DFT results

PBEsol run on MnNaKCl6 (P312) (remark: another spin order may be lower) finished: magnetic moment = 3.00 μB per formula unit
r2SCAN run on Al3Co2Si (P4/nmm) finished: magnetic moment = 0.00 μB per formula unit